Calculated properties

formula & symmetry & functional & remark & result \\
\hline
Ni-Cu-Al compound NiCuAl & #8 & MACE-MPA-0 (machine-learned potential) & - & unit cell volume 147.2 Å³; number of formula units Z 4 \\
zirconium cobalt nickel silicide (Zr$_{2}$CoNiSi$_{2}$) & #166 & DFT (PBEsol) & - & unit cell volume (hexagonal axes, Z = 3) 294.8 Å³; volume per atom 16.38 Å³ \\
CsRb$_{3}$As$_{4}$O$_{8}$ & #6 & MACE-MPA-0+D3(BJ) (machine-learned potential) & - & unit cell volume 326.2 Å³; number of formula units Z 1 \\
TiSSe & #10 & r2SCAN+D3(BJ) & - & unit cell volume (6 atoms) 122.8 Å³ \\
vacancy-ordered double perovskite potassium bromoplatinate & #225 & DFT (PBE) & - & unit cell volume 1170 Å³; number of atoms in the cell 36 \\
Mg-Fe-Co compound Mg$_{2}$FeCo$_{3}$ & #194 & DFT (PBE) & - & unit cell volume 161.4 Å³; number of formula units Z 2 \\
Zn-Rh compound ZnRh$_{3}$ & #139 & DFT (LDA) & - & unit cell volume 105.1 Å³; number of atoms in the cell 8 \\
Y2Ni3B6 & Cmmm & DFT (PBE) & - & unit cell volume 232.8 Å³; number of atoms in the cell 22 \\
cubic calcium tin oxide & - & DFT (PBE) & - & unit cell volume 67.34 Å³; number of atoms in the cell 5 \\
Hg2Mg4Se3Te3 & P3m1 & DFT (PBEsol) & - & unit cell volume 363.1 Å³; number of formula units Z 1 \\
LiNiO$_{2}$ (lithium nickelate) & #15 & DFT (PBEsol) & - & unit cell volume 142.5 Å³; number of formula units Z 4; volume per atom 8.903 Å³ \\
Zn(N$_{3}$)$_{2}$ (zinc diazide) & #5 & hybrid DFT (HSE06) & - & unit cell volume (28 atoms) 421.4 Å³; volume per atom 15.05 Å³ \\
Sc$_{2}$TiB$_{5}$C & #38 & r2SCAN+rVV10 & - & unit cell volume (Z = 2) 164.2 Å³ \\
hafnium zirconium tantalum sulfide (HfZrTaS$_{6}$) & #8 & r2SCAN+D3(BJ) & - & unit cell volume 383.9 Å³; number of atoms in the cell 18 \\
gold scandium oxide (AuScO$_{2}$) & #194 & HSEsol & - & unit cell volume 107.6 Å³; number of formula units Z 2 \\
Ce-Ga compound CeGa$_{2}$ & #191 & DFT (r2SCAN) & - & unit cell volume (3 atoms) 67.69 Å³ \\
ScHfN & P-6m2 & PET-MAD-S 1.6 (machine-learned potential) & - & unit cell volume 91.83 Å³; number of atoms in the cell 6 \\
IrTe2 & P-3m1 & r2SCAN+rVV10 & - & unit cell volume 73.05 Å³; number of formula units Z 1 \\
AuThN & I4/mmm & DFT (r2SCAN) & - & unit cell volume (12 atoms) 250.2 Å³; volume per atom 20.85 Å³ \\
zinc hafnium oxide (Zn$_{2}$HfO$_{4}$) & #12 & MS-B86bl & - & unit cell volume 182.5 Å³; number of formula units Z 2; volume per atom 13.03 Å³ \\
fcc iridium & - & DFT (PBE) & - & unit cell volume 58.06 Å³; number of atoms in the cell 4 \\
HfTiO$_{4}$ (hafnium titanate) & #119 & DFT (r2SCAN) & doubtful: two programs disagree under PBEsol & unit cell volume (12 atoms) 151.8 Å³ \\
PbSiP$_{2}$ & #122 & DFT (r2SCAN) & - & unit cell volume 362.8 Å³; number of formula units Z 4; volume per atom 22.68 Å³ \\
cubic titania & #225 & GFN1-xTB (tight binding) & - & unit cell volume 108.6 Å³; number of atoms in the cell 12 \\
LiN$_{3}$ (lithium azide) & #12 & DFT (PBEsol) & - & unit cell volume 84.50 Å³; number of formula units Z 2 \\
Zr-Pd-Zn compound Zr$_{2}$PdZn & #123 & DFT (LDA) & - & unit cell volume (4 atoms) 69.56 Å³ \\
silver copper sulfide (Ag$_{3}$CuS$_{2}$) & #141 & SCAN & - & unit cell volume 871.2 Å³; number of formula units Z 8 \\
Ni3Cu3Sn2 & Pm & DFT (LDA) & - & unit cell volume (Z = 1) 100.8 Å³ \\
Cs$_{2}$Cd$_{2}$Br$_{3}$F$_{3}$ & #166 & DFT (PBEsol) & - & unit cell volume (hexagonal axes, Z = 3) 751.9 Å³ \\
LiClF$_{4}$ & #82 & r2SCAN+D3(BJ)-ATM & - & unit cell volume 168.5 Å³; number of atoms in the cell 12; volume per atom 14.05 Å³ \\
ZrF$_{4}$ (zirconium fluoride) & #139 & PBE0 & - & unit cell volume (Z = 2) 141.5 Å³; volume per atom 14.15 Å³ \\
gallium aluminum phosphide (Ga$_{4}$AlP$_{5}$) & #160 & vdW-DF-C09 & - & unit cell volume (hexagonal axes) 621.7 Å³; number of atoms in the cell 30 \\